formula  symmetry  system  functional  phonon thermal conductivity in the c direction at 300 K from the BTE with r2SCAN+U force constants [W/m·K]
Mo2O3(PO4)2  Pc  temperature: 300  r2SCAN+U  2.45